First-principles data

Calculations on CaCr<sub>2</sub>F<sub>12</sub> (No. 2) with r2SCAN+U+rVV10 yield an occupation n_3d per Cr atom of 3.6, a VBM-referenced center of mass of the occupied Cr 3d partial DOS of -4.56 eV, an occupation n_2p per F atom of 5.4 and a VBM-referenced center of mass of the occupied F 2p partial DOS of -2.99 eV.